DFT results

Q: What does G0W0 from r2SCAN give for Al7 F17 O2 (space group C2) (start: r²SCAN)?
A: The least direct gap by G0W0 from r2SCAN is 10.77 eV and the excess of the least direct gap over the band gap by G0W0 from r2SCAN is 0.00 eV.

Q: What does r2SCAN+rVV10 give for Im-3m Na(110) on I-42d ZnGeP2(100) (remark: this method failed a lab check: work of separation)?
A: The work of separation is 1.18 J/m².

Q: What does r2SCAN+rVV10 give for WMo3Te2Se6 (space group P-6m2) (at 300 K)?
A: The cubic forces at classical thermal displacements percent of harmonic is 13, the four phonon percent of heat carrying phonons scattering is 2 and the tunnelling percent of conductivity is 0.00.

Task: estimate the SevenNet-0 (machine-learned potential) result for Zr substituting for Ca in CaNi3Si2 (space group P6/mmm) (1 in 6).
Answer: substitution energy -0.56 eV